- orthorhombic SrIn2O4 in Pnma: G₀W₀@r2SCAN (with r2SCAN's spin-orbit coupling added) theoretical minimum direct band gap (G0W0+SOC) 3.99 eV, theoretical G0W0+SOC direct–fundamental gap difference 0.05 eV
- hexagonal Hf3Ir2CuAl3 in P-62m: r2SCAN meta-GGA electric field gradient (EFG) Vzz at copper nuclei 3.92 ×10²¹ V/m², EFG asymmetry parameter η at the Cu site 0.00
- Rb3Ca2F7 in I4/mmm: r2SCAN meta-GGA electron DOS effective mass 0.57 m_e, conduction band effective density of states Nc at 300 K 1.1e+19 per cm³, E_CB2 − E_CB1 1.30 eV, mh* 16 m_e, DOS effective mass m*_DOS (holes) 16 m_e, effective density of states for holes at T = 300 K 1.6e+21 per cm³
- Sc6SiGeC2 in Fm-3m, +0.8% biaxial strain in the (001) plane: DFT-LDA N(E) within ~0.2 eV of EF 0.485 states/eV per atom
- Cu2HgSiSe2S2 in C2, holes: r2SCAN + SOC (remark: The undoped crystal's own electrons and holes change the coefficient by 10 μV/K or more up to 10¹⁸ per cm³ at 600 K and up to 10¹⁹ at 900 K, and the second set's often at heavier doping and lower temperature too. Those values, of which some even have their sign reversed, hang on the gap, and on giving electrons and holes the same relaxation time. r2SCAN usually makes a gap too narrow. HSE06 gives these bands a gap of 1.19 eV) peak thermoelectric power factor per relaxation time at 300 K 22 ×10¹⁰ W/(m K² s), peak thermoelectric power factor per relaxation time at 600 K 56 ×10¹⁰ W/(m K² s), peak thermoelectric power factor per relaxation time at 900 K 76 ×10¹⁰ W/(m K² s)
- Sc2RuP in Amm2: PBEsol+DMFT theoretical band-gap energy 0.0 eV
- orthorhombic CaSc2S4 in Pnma, Li replacing Ca (LiCa): r2SCAN with HSE06 band edges (remark: further charges may be stable) number of unpaired spins in charge state 0 1, number of unpaired spins in charge state -1 0.00
- hexagonal Zr5CuPb3 in P6_3/mcm: r2SCAN meta-GGA optical absorption per unit volume of a small spherical particle in water between 400 and 700 nm 13 μm²/μm³, optical absorption per unit volume of a small spherical particle in water between 700 and 1350 nm 5.8 μm²/μm³